According to r2SCAN+rVV10, monoclinic C8H4Cu3N7 (C2/c) has a nearest neighbours (C–H) of 1.08 Å, a nearest neighbours (C–N) of 1.18 Å, a nearest neighbours (N–N) of 1.32 Å, a nearest neighbours (C–C) of 1.38 Å, a nearest neighbours (Cu–C) of 1.92 Å and a nearest neighbours (Cu–N) of 1.94 Å.
According to r2SCAN+rVV10, tetragonal Ag2TeI4 (I4/m) has an energy above hull of 22 meV/atom, a cohesive energy of 2.27 eV/atom, a density of 5.77 g/cm³ and a formation energy with spin-orbit coupling of -0.170 eV/atom.
At the DD-RSH-CAM level, a H_i center in tetragonal ZrOTe (P4/nmm) shows a transition level above valence band (+1/-1) of 0.41 eV and a transition level below conduction band (+1/-1) of 0.89 eV.
According to r2SCAN, GdCdSbO (P4/nmm) has a formation energy of -1.8 eV/atom.
At the r2SCAN+rVV10 level, monoclinic Sn4SiS6 (Cc) shows a volume of 27 Å³/atom.
At the PET-OMat-S (machine-learned potential) level, triclinic Li4MnVAs3O12 (P1) shows a bulk modulus of 70 GPa.
At the r2SCAN+rVV10 level, orthorhombic K2TlHgBr5 (Cmc21) shows an energy above hull of 79 meV/atom, a cohesive energy of 2.58 eV/atom, a density of 4.72 g/cm³ and a formation energy with spin-orbit coupling of -1.189 eV/atom.
At the HSE06 level, monoclinic MoB2O6 (C2) shows a static dielectric constant of 4.
At the HSE06 level, trigonal Cs3Pu2Br9 (P-3m1) shows a computed band gap of 3.3 eV.
According to HSE06 + SOC, p-type transport in orthorhombic BiVO4 has a Seebeck coefficient at 300 K (doping 1e+18 per cm³) of 643 μV/K, a Seebeck coefficient at 300 K (doping 1e+19 per cm³) of 445 μV/K, a Seebeck coefficient at 300 K (doping 1e+20 per cm³) of 254 μV/K and a Seebeck coefficient at 300 K (doping 1e+21 per cm³) of 98 μV/K.
According to r2SCAN, monoclinic Ba5CuC2O2 (P2/m) (remark: the magnetic order is undecided) has a largest atomic moment of 0.03 μB, a magnetisation of 0.04 T and a size of the spin polarisation at Fermi level of 8 %.
At the r2SCAN+rVV10 level, rhombohedral ZnIn2SnO6 (11-20) (R3) (remark: from the mean of two faces 0.4 eV apart; about 0.8 eV less on a face of like energy; a learned potential puts a cut that couldn't be used 0.25 J/m² lower) shows a surface semilocal electron affinity of 5.68 eV and a surface semilocal ionisation energy of 7.56 eV.